Calculated properties

| compound | space group | system | method | remark | result |
|---|---|---|---|---|---|
| Ba4ZrO6 | R-3c | (10-11) surface, ending in Ba over O, from the bulk band edges | r2SCAN meta-GGA | - | surface electron affinity 0.39 eV |
| Tl3Pm2TmSe6 | C2/m | - | r2SCAN+rVV10 | 4f levels left out | energy above hull 3 meV/atom; density 7.33 g/cm³; formation energy with spin-orbit coupling -1.557 eV/atom |
| La3Rh2PdSn3 | P-62m | - | r2SCAN meta-GGA | - | absorption of a small sphere in water (400 to 700 nm) 13 μm²/μm³; absorption of a small sphere in water (700 to 1350 nm) 3.8 μm²/μm³ |
| La2ZrS5 | Pnma | - | vdW-DF-cx | - | formation energy -2.14 eV/atom |